Computed values

Q: What does r2SCAN+rVV10 give for CoCa3O [Pm-3m]?
A: The unit cell volume is 106.7 Å³, the number of atoms in the cell is 5 and the volume per atom is 21.35 Å³.

Task: estimate the PBE result for wurtzite AlN.
Answer: unit cell volume (Z = 2) 42.44 Å³ and volume per atom 10.61 Å³

Task: estimate the LDA result for Ni2CuW [I-4m2].
Answer: unit cell volume (8 atoms) 92.55 Å³

Task: estimate the r2SCAN result for Rh4Hf3 [R-3].
Answer: unit cell volume (hexagonal axes, Z = 6) 698.5 Å³

Q: What does PBEsol give for Zn2MgSTeSe [C2]?
A: The unit cell volume is 581.9 Å³ and the number of atoms in the cell is 24.

Q: What does mBEEF give for LuSbTe [I4/mmm]?
A: The unit cell volume is 317.7 Å³ and the number of atoms in the cell is 12.

Q: What does r2SCAN+rVV10 give for NiMoP2 [P-3m1]?
A: The unit cell volume is 53.12 Å³ and the number of formula units Z is 1.

Q: What does PBE give for InGaAlN3 [Imm2]?
A: The unit cell volume (12 atoms) is 152.0 Å³ and the volume per atom is 12.67 Å³.